Simulation summary

With r²SCAN, we obtain for Ba4LuRe2O12 [R-3m] an average phonon wavenumber of 292 cm-1, a Debye temperature from the first moment of the phonon density of states of 560 K, a maximum phonon gap of 62 cm-1, a vibrational zero-point energy of 54.3 meV per atom and a specific heat capacity at constant volume c$_{V}$ (T = 298 K) of 0.301 J/(g K).
Calculations on Ni$_{3}$Cs$_{4}$F$_{10}$ [Cmce] with r²SCAN+U yield a first moment of the normalized cesium partial phonon density of states of 68 cm-1, a first moment of the normalized nickel partial phonon density of states of 230 cm-1 and a first moment of the normalized fluorine partial phonon density of states of 256 cm-1.
Calculations on LaKO$_{2}$ [R-3m] with r²SCAN yield a first moment of the normalized potassium partial phonon density of states of 128 cm-1, a first moment of the normalized lanthanum partial phonon density of states of 135 cm-1 and a first moment of the normalized oxygen partial phonon density of states of 298 cm-1.
Calculations on AgInSnS4 [Imma] with r²SCAN yield a first moment of the normalized silver partial phonon density of states of 78 cm-1, a first moment of the normalized indium partial phonon density of states of 117 cm-1, a first moment of the normalized tin partial phonon density of states of 131 cm-1 and a first moment of the normalized sulfur partial phonon density of states of 247 cm-1.
Calculations on Ge$_{3}$TeSe$_{2}$ [P3m1] with r²SCAN+rVV10 yield a first moment of the normalized germanium partial phonon density of states of 115 cm-1, a first moment of the normalized tellurium partial phonon density of states of 104 cm-1 and a first moment of the normalized selenium partial phonon density of states of 115 cm-1.
Calculations on ZnMgS$_{2}$ [Cm] with r²SCAN yield a first moment of the normalized magnesium partial phonon density of states of 266 cm-1, a first moment of the normalized zinc partial phonon density of states of 145 cm-1 and a first moment of the normalized sulfur partial phonon density of states of 256 cm-1.
With r²SCAN, we obtain for BiB$_{2}$O$_{5}$H [P3$_{1}$] a first moment of the normalized bismuth partial phonon density of states of 96 cm-1, a first moment of the normalized hydrogen partial phonon density of states of 1750 cm-1, a first moment of the normalized boron partial phonon density of states of 842 cm-1 and a first moment of the normalized oxygen partial phonon density of states of 527 cm-1.
Calculations on ScSe$_{2}$ [C2/m] with r²SCAN yield a first moment of the normalized scandium partial phonon density of states of 194 cm-1 and a first moment of the normalized selenium partial phonon density of states of 138 cm-1.
With r²SCAN, we obtain for Mg$_{2}$K$_{2}$Si$_{2}$O$_{7}$ [P-31m] a first moment of the normalized potassium partial phonon density of states of 173 cm-1, a first moment of the normalized magnesium partial phonon density of states of 313 cm-1, a first moment of the normalized silicon partial phonon density of states of 581 cm-1 and a first moment of the normalized oxygen partial phonon density of states of 486 cm-1.
Calculations on m-MgB$_{12}$C$_{2}$ with r²SCAN yield a first moment of the normalized magnesium partial phonon density of states of 273 cm-1, a first moment of the normalized boron partial phonon density of states of 744 cm-1 and a first moment of the normalized carbon partial phonon density of states of 757 cm-1.
Calculations on Mn2FeGaO6 [P1] with r²SCAN+U yield a first moment of the normalized manganese partial phonon density of states of 279 cm-1, a first moment of the normalized iron partial phonon density of states of 239 cm-1, a first moment of the normalized gallium partial phonon density of states of 219 cm-1 and a first moment of the normalized oxygen partial phonon density of states of 435 cm-1.
Calculations on rhombohedral Ni$_{3}$C with r²SCAN yield a first moment of the normalized nickel partial phonon density of states of 200 cm-1 and a first moment of the normalized carbon partial phonon density of states of 605 cm-1.
Calculations on HfBaN$_{2}$ [P4/nmm] with r²SCAN yield a first moment of the normalized barium partial phonon density of states of 92 cm-1, a first moment of the normalized hafnium partial phonon density of states of 168 cm-1 and a first moment of the normalized nitrogen partial phonon density of states of 439 cm-1.
With r²SCAN, we obtain for GaAgSeS [I2$_{1}$2$_{1}$2$_{1}$] a first moment of the normalized silver partial phonon density of states of 70 cm-1, a first moment of the normalized gallium partial phonon density of states of 176 cm-1, a first moment of the normalized selenium partial phonon density of states of 156 cm-1 and a first moment of the normalized sulfur partial phonon density of states of 257 cm-1.
Calculations on MgCaBaSbP [Cmc2$_{1}$] with r²SCAN+rVV10 yield a first moment of the normalized barium partial phonon density of states of 83 cm-1, a first moment of the normalized calcium partial phonon density of states of 165 cm-1, a first moment of the normalized magnesium partial phonon density of states of 230 cm-1, a first moment of the normalized antimony partial phonon density of states of 104 cm-1 and a first moment of the normalized phosphorus partial phonon density of states of 214 cm-1.
Calculations on Nd2SnS5 [Pbam] with r²SCAN yield an average phonon wavenumber of 188 cm-1, a Debye temperature from the first moment of the phonon density of states of 361 K, a maximum phonon gap of 0 cm-1, a vibrational zero-point energy of 35.0 meV per atom and a specific heat capacity at constant volume c$_{V}$ (T = 298 K) of 0.325 J/(g K).
Calculations on CaSn2Te3 [Immm] with r²SCAN+rVV10 yield a first moment of the normalized calcium partial phonon density of states of 155 cm-1, a first moment of the normalized tin partial phonon density of states of 71 cm-1 and a first moment of the normalized tellurium partial phonon density of states of 85 cm-1.
Calculations on Bi6RuO12 [P-1] with r²SCAN yield a first moment of the normalized bismuth partial phonon density of states of 103 cm-1, a first moment of the normalized ruthenium partial phonon density of states of 254 cm-1 and a first moment of the normalized oxygen partial phonon density of states of 337 cm-1.
With r²SCAN, we obtain for RhYSr$_{3}$O$_{6}$ [R-3c] a first moment of the normalized strontium partial phonon density of states of 144 cm-1, a first moment of the normalized yttrium partial phonon density of states of 212 cm-1, a first moment of the normalized rhodium partial phonon density of states of 250 cm-1 and a first moment of the normalized oxygen partial phonon density of states of 386 cm-1.
With r²SCAN, we obtain for PtBaSbO$_{6}$ [P312] an average phonon wavenumber of 345 cm-1, a Debye temperature from the first moment of the phonon density of states of 661 K, a maximum phonon gap of 94 cm-1, a vibrational zero-point energy of 64.1 meV per atom and a specific heat capacity at constant volume c$_{V}$ (T = 298 K) of 0.314 J/(g K).
With r²SCAN+rVV10, we obtain for AuF$_{2}$ [Immm] a first moment of the normalized gold partial phonon density of states of 106 cm-1 and a first moment of the normalized fluorine partial phonon density of states of 267 cm-1.
With r²SCAN+U, we obtain for FeAs2O6 [C2/m] a first moment of the normalized iron partial phonon density of states of 182 cm-1, a first moment of the normalized arsenic partial phonon density of states of 321 cm-1 and a first moment of the normalized oxygen partial phonon density of states of 521 cm-1.
With r²SCAN, we obtain for BaPdSi3 [I4mm] a first moment of the normalized barium partial phonon density of states of 108 cm-1, a first moment of the normalized palladium partial phonon density of states of 131 cm-1 and a first moment of the normalized silicon partial phonon density of states of 228 cm-1.
Calculations on RbFeS2 [C2/c] with r²SCAN+rVV10 yield a first moment of the normalized rubidium partial phonon density of states of 71 cm-1, a first moment of the normalized iron partial phonon density of states of 218 cm-1 and a first moment of the normalized sulfur partial phonon density of states of 226 cm-1.